Simulation summary

[mTASK] trigonal Be₂Zn₄SSe₅ [P3m1, no. 156], neutral S-on-Se antisite (site 4 of 5), cell size N_atoms = 48: theoretical max. energy gap near EF = 3.442 eV, theoretical highest occupied to lowest unoccupied eigenvalue gap = 3.442 eV
[revPBE0] RbK3Au2P2 [Pm], neutral Au-on-K antisite (site 3 of 3), 32-atom cell: theoretical max. energy gap near EF = 1.652 eV, theoretical highest occupied to lowest unoccupied eigenvalue gap = 1.652 eV